First-principles data

| Compound | Symmetry | Functional | Result |
|---|---|---|---|
| Pb3SnS4 | Cmmm | PBEsol | volume of the conventional unit cell 402.9 Å³; number of atoms in the cell 16 |
| ScCuOS | R-3m | PBEsol | volume of the conventional unit cell (hexagonal axes, 24 atoms) 319.8 Å³ |
| ZrNbC2 | P4/mmm | PET-MAD-S 1.6 (machine-learned potential) | volume of the conventional unit cell 48.31 Å³; number of atoms in the cell 4 |
| Sr2RuNbO6 | C2/m | SevenNet-0 (machine-learned potential) | volume of the conventional unit cell (Z = 2) 260.1 Å³; volume per atom 13.00 Å³ |
| TiVB3 | Cmcm | PBEsol | volume of the conventional unit cell (20 atoms) 171.2 Å³; volume per atom 8.560 Å³ |
| Ga2NP | P3m1 | PBE | volume of the conventional unit cell 64.54 Å³; number of formula units Z 1; volume per atom 16.13 Å³ |
| CuPt-ordered InGaSb2 | R3m | LDA | volume of the conventional unit cell (hexagonal axes) 364.4 Å³; number of formula units Z 3 |
| C11H11CdN3O8 | P-1 | r2SCAN+rVV10 | volume of the conventional unit cell (Z = 2) 657.6 Å³ |
| sodium bifluoride (NaHF2) | R-3m | LDA | volume of the conventional unit cell (hexagonal axes, Z = 3) 131.4 Å³ |
| titanium aluminide (TiAl) | Pnma | PBE | volume of the conventional unit cell 130.2 Å³; number of atoms in the cell 8 |
| ZrWO4 | Pc | PBE | volume of the conventional unit cell 135.6 Å³; number of formula units Z 2; volume per atom 11.30 Å³ |
| BaSn3Pd | I4mm | PBEsol | volume of the conventional unit cell 264.5 Å³; number of formula units Z 2 |
| K2MgGeTe4 | I-42m | HISS | volume of the conventional unit cell (16 atoms) 537.2 Å³ |
| Cd3NpO6 | R-3 | r2SCAN+U | volume of the conventional unit cell (hexagonal axes, 60 atoms) 862.2 Å³ |
| Sr4MnO5 | Pmmm | r2SCAN | volume of the conventional unit cell (20 atoms) 313.6 Å³ |
| HfZr2Au | P4/mmm | BLYP | volume of the conventional unit cell (4 atoms) 89.32 Å³; volume per atom 22.33 Å³ |
| K3GdBr6 | C2 | r2SCAN+rVV10 | volume of the conventional unit cell (Z = 2) 772.6 Å³; volume per atom 38.63 Å³ |
| TaNb2N3 | Immm | r2SCAN | volume of the conventional unit cell (12 atoms) 128.9 Å³; volume per atom 10.74 Å³ |
| rhombohedral Y2Co17 | - | r2SCAN | volume of the conventional unit cell (hexagonal axes) 715.9 Å³; number of formula units Z 3 |
| CdZnGe4O10 | Amm2 | PBEsol | volume of the conventional unit cell (32 atoms) 361.6 Å³; volume per atom 11.30 Å³ |
| BeBCN3 | C222_1 | r2SCAN | volume of the conventional unit cell 144.2 Å³; number of atoms in the cell 24 |
| TiFeIrZn | F-43m | MACE-MPA-0 (machine-learned potential) | volume of the conventional unit cell (16 atoms) 218.9 Å³ |
| Li2CaI4 | C2/m | r2SCAN+rVV10 | volume of the conventional unit cell 499.4 Å³; number of atoms in the cell 14 |
| LaNi2SbC | Cmcm | PBEsol | volume of the conventional unit cell 328.3 Å³; number of atoms in the cell 20; volume per atom 16.41 Å³ |